With r2SCAN+rVV10, we obtain for the 119Sn Mössbauer spectrum of CaSn₄Se₅ (space group Immm) a ⟨δ⟩ relative to CaSnO₃ or SnO₂ of 3.77 mm/s.